iron silicide (Fe<sub>5</sub>Si) (C2/m, monoclinic) was studied in hybrid DFT (HSE06), where its DOS near E<sub>F</sub> (about ±0.4 eV) equals 0.250 states/eV per atom, its spin polarisation of the electronic states near the Fermi level equals -6.50 % and its max. atomic spin moment m<sub>s</sub> equals 3.078 Bohr magnetons.
Within DFT-LDA, a neutral Sb vacancy in LaCu2Sb2S2O4 (I4/mmm) (44-atom cell) is found to have a DOS near E<sub>F</sub> (about ±0.4 eV) of 0.399 states/eV per atom.
Within optB86b-vdW, the Fe-Co-Pt-Ni compound Fe<sub>3</sub>Co<sub>2</sub>Pt<sub>3</sub>Ni<sub>4</sub> (Pm, monoclinic) is found to have a DOS near E<sub>F</sub> (about ±0.4 eV) of 0.894 states/eV per atom, a spin polarisation of the electronic states near the Fermi level of -44.70 % and a max. atomic spin moment m<sub>s</sub> of 2.849 Bohr magnetons.
Within DFT (PBEsol), tantalum molybdenum nitride (Ta<sub>3</sub>MoN<sub>2</sub>) (P-3m1, trigonal) (P-3m1 ordering, 12% unlike pairs) is found to have a DOS near E<sub>F</sub> (about ±0.4 eV) of 0.518 states/eV per atom and a total energy with respect to the P3m1-ordered phase of 2.734 meV per atom.
the Mn-Co-Sn compound MnCo<sub>2</sub>Sn (Fm-3m, cubic) was studied in AM05, where its DOS near E<sub>F</sub> (about ±0.4 eV) equals 0.479 states/eV per atom, its spin polarisation of the electronic states near the Fermi level equals 38.33 % and its max. atomic spin moment m<sub>s</sub> equals 3.116 Bohr magnetons. Experiment gives it an ordered moment of 4 μB (L2_1, for Mn).
Within GFN1-xTB (tight binding), titanium niobium sulfide (Ti<sub>7</sub>NbS<sub>8</sub>) (P-6m2, hexagonal) is found to have a DOS near E<sub>F</sub> (about ±0.4 eV) of 2.493 states/eV per atom.
the Ta-Pt compound TaPt<sub>2</sub> (Pnma, orthorhombic) was studied in r2SCAN+D3(BJ), where its DOS near E<sub>F</sub> (about ±0.4 eV) equals 0.515 states/eV per atom.
Pt7Ni3 (C2/m) (no spin) was studied in BEEF-vdW, where its DOS near E<sub>F</sub> (about ±0.4 eV) equals 1.768 states/eV per atom.
Within DFT (r2SCAN), the Fe-Pt-Pd compound Fe<sub>2</sub>Pt<sub>3</sub>Pd<sub>7</sub> (C2/m, monoclinic) (in the Fe<sub>2</sub>Pt<sub>3</sub>Ni<sub>7</sub> lattice) is found to have a DOS near E<sub>F</sub> (about ±0.4 eV) of 0.702 states/eV per atom, a spin polarisation of the electronic states near the Fermi level of -24.52 %, a shear modulus (VRH average) of 148.3 GPa, an aggregate Young's modulus Y (VRH) of 405.0 GPa, a max. atomic spin moment m<sub>s</sub> of 3.345 Bohr magnetons and a polycrystalline Poisson's ratio ν (Hill average) of 0.365.
Within DFT (r2SCAN), a neutral missing platinum atom (VPt) (next to 4 Fe and 8 Ni) in Fe-Pt-Ni compound Fe<sub>3</sub>Pt<sub>4</sub>Ni<sub>5</sub> (P-4m2, tetragonal) (48-atom host supercell) is found to have a DOS near E<sub>F</sub> (about ±0.4 eV) of 0.594 states/eV per atom, a spin polarisation of the electronic states near the Fermi level of -52.92 %, a net spin magnetization integrated over the cell of 61.15 Bohr magnetons and a max. atomic spin moment m<sub>s</sub> of 3.430 Bohr magnetons.
Within HISS, the Zr-Os-Co compound Zr<sub>2</sub>OsCo (R-3m, rhombohedral) (biaxially strained by +1.5% in the (110) plane) (remark: not the ground state) is found to have a DOS near E<sub>F</sub> (about ±0.4 eV) of 0.378 states/eV per atom and a max. atomic spin moment m<sub>s</sub> of 1.868 Bohr magnetons.
Within r2SCAN+SOC, substitutional lead on the gallium site (PbGa) in La-Ir-Ga compound LaIr<sub>2</sub>Ga<sub>2</sub> (I4/mmm, tetragonal) (substitution level 1/10) is found to have a DOS near E<sub>F</sub> (about ±0.4 eV) of 0.439 states/eV per atom.
Within OFR2, TaNb6WC4 (P3m1) is found to have a DOS near E<sub>F</sub> (about ±0.4 eV) of 0.420 states/eV per atom.
the La-Zn-Ag-Pb compound La<sub>10</sub>ZnAgPb<sub>6</sub> (P-31m, trigonal) was studied in hybrid DFT (HSE06), where its DOS near E<sub>F</sub> (about ±0.4 eV) equals 0.794 states/eV per atom, its shear modulus (VRH average) equals 24.35 GPa, its aggregate Young's modulus Y (VRH) equals 62.59 GPa, its Γ-point frequency of the computational cell's topmost phonon branch equals 122.8 cm-1, its polycrystalline Poisson's ratio ν (Hill average) equals 0.285 and its polycrystalline longitudinal sound velocity equals 3.191 km/s.
Nb4Ga2BC (P-31m) was studied in DFT (PBEsol), where its DOS near E<sub>F</sub> (about ±0.4 eV) equals 0.361 states/eV per atom.
Within DFT (PBEsol), the La-Pd compound La<sub>3</sub>Pd<sub>4</sub> (P2<sub>1</sub>/m, monoclinic) is found to have a DOS near E<sub>F</sub> (about ±0.4 eV) of 0.628 states/eV per atom.
Within DFT (r2SCAN), the Nb-V-Mo compound Nb<sub>8</sub>V<sub>2</sub>Mo (C2/m, monoclinic) is found to have a DOS near E<sub>F</sub> (about ±0.4 eV) of 1.248 states/eV per atom.
Within hybrid DFT (HSE06), Ir7Cu (Fm-3m) is found to have a DOS near E<sub>F</sub> (about ±0.4 eV) of 0.831 states/eV per atom.
platinum cobalt nickel silicide (PtCoNi<sub>2</sub>Si<sub>8</sub>) (R-3m, rhombohedral) (pressure: 6 GPa) was studied in hybrid DFT (HSE06), where its DOS near E<sub>F</sub> (about ±0.4 eV) equals 0.127 states/eV per atom.
Sc3Co2Pd (P4/mmm) was studied in hybrid DFT (HSE06), where its DOS near E<sub>F</sub> (about ±0.4 eV) equals 0.345 states/eV per atom, its spin polarisation of the electronic states near the Fermi level equals 33.70 % and its max. atomic spin moment m<sub>s</sub> equals 1.559 Bohr magnetons.
PtPdV6Ge4 (Pm) was studied in DFT (PBEsol), where its DOS near E<sub>F</sub> (about ±0.4 eV) equals 0.775 states/eV per atom.
A neutral missing platinum atom (VPt) (site 2 of 4) in Pt-Cu compound Pt<sub>2</sub>Cu (P-1, triclinic) (36-atom host supercell) was studied in hybrid DFT (HSE06), where its DOS near E<sub>F</sub> (about ±0.4 eV) equals 0.548 states/eV per atom.
Within rev-vdW-DF2, the Mg-Sn compound MgSn<sub>2</sub> (R32, rhombohedral) (remark: doubtful) is found to have a DOS near E<sub>F</sub> (about ±0.4 eV) of 0.441 states/eV per atom.
Substitutional phosphorus on the silicon site (PSi) (site 1 of 10) in ordered Ge<sub>0.5</sub>Si<sub>6.5</sub>C (Cm, monoclinic) (substitution level 1/26) was studied in MGGAC, where its DOS near E<sub>F</sub> (about ±0.4 eV) equals 0.102 states/eV per atom.
A neutral Zn-on-Ag antisite (site 3 of 5) in Ag12Zn3Ga (P4/mmm) (32-atom cell) was studied in r2SCAN+SOC, where its DOS near E<sub>F</sub> (about ±0.4 eV) equals 0.286 states/eV per atom.
barium aluminum oxide (Ba<sub>7</sub>Al<sub>3</sub>O<sub>2</sub>) (Cmmm, orthorhombic) was studied in DFT (r2SCAN), where its DOS near E<sub>F</sub> (about ±0.4 eV) equals 0.601 states/eV per atom.
Within TPSS, substitutional titanium on the zirconium site (TiZr) (next to 12 Al, 3 Y and 1 Zr) in Y-Zr-Al compound YZr<sub>3</sub>Al<sub>8</sub> (P3m1, trigonal) (11.1% Ti substitution) is found to have a DOS near E<sub>F</sub> (about ±0.4 eV) of 0.437 states/eV per atom.
Within r2SCAN+SOC, TaMoN (P4/nmm) is found to have a DOS near E<sub>F</sub> (about ±0.4 eV) of 0.264 states/eV per atom.
the Ti-Nb-Rh compound Ti<sub>4</sub>Nb<sub>4</sub>Rh (I4/mmm, tetragonal) was studied in DFT (PBEsol), where its DOS near E<sub>F</sub> (about ±0.4 eV) equals 1.331 states/eV per atom.
Within DFT-LDA, a neutral Cl vacancy (5-fold site) in CsAgCl3 (I4/mmm) (40-atom cell) is found to have a DOS near E<sub>F</sub> (about ±0.4 eV) of 0.239 states/eV per atom.
Within MGGAC, Cr6SnGe (P-6m2) (1 + 1 superlattice) is found to have a DOS near E<sub>F</sub> (about ±0.4 eV) of 0.892 states/eV per atom.
Within r2SCAN+D3(BJ)-ATM, the Au-In-Sn compound Au<sub>2</sub>InSn (P-6m2, hexagonal) (3/3 superlattice) is found to have a DOS near E<sub>F</sub> (about ±0.4 eV) of 0.336 states/eV per atom.